[r²SCAN+rVV10] Na2SbAsTe4 [P2/m]: average Bader charge of Na = 0.84 e, average Bader charge of Sb = 0.72 e, average Bader charge of As = 0.35 e, average Bader charge of Te = -0.69 e